Task: estimate the DFT (LDA) result for Ba6ZrTe3Se5 (Fmm2).
Answer: volume of the conventional unit cell 2224 Å³, number of formula units Z 4 and volume per atom 37.07 Å³